PdGaS3 (P42/m) | r2SCAN+rVV10 | theoretical density: 3.95 g/cm^3 | ΔE vs. competing phases: 56 meV atom⁻¹ | cohesive energy per atom: 3.89 eV/atom
Th3IrTe2 (C2/m) | r2SCAN+rVV10 | theoretical density: 10.33 g/cm^3 | ΔE vs. competing phases: -17 meV atom⁻¹ | cohesive energy per atom: 6.57 eV/atom | total DOS at the Fermi energy: 0.44 per eV per atom